Calculated properties

1. ZnS0.509Se0.491 [F-43m, #216], random-alloy phase: r2SCAN average first-neighbour Zn–Se interatomic distance 2.44 Å, average first-neighbour Zn–S interatomic distance 2.35 Å
2. Ru0.05Mo0.95S2 [R3m, #160], random-alloy phase: r2SCAN+rVV10 average first-neighbour Mo–S interatomic distance 2.40 Å, average first-neighbour Ru–S interatomic distance 2.37 Å